DFT results

Calculations on Ti₂Co₄InAl in #123 with r2SCAN (remark: doubtful; another spin order may be lower) yield a magnetic moment of 2.01 μB per formula unit.
Calculations on YMn₂Si₂ in #139 with r2SCAN yield a magnetic moment of 0.00 μB per formula unit.
With r2SCAN+U, we obtain for Cu₂Ni₅O₈ in #87 a magnetic moment of 0.00 μB per formula unit.
With PBEsol, we obtain for LiPd₂Cu in #166 a magnetic moment of 0.00 μB per formula unit.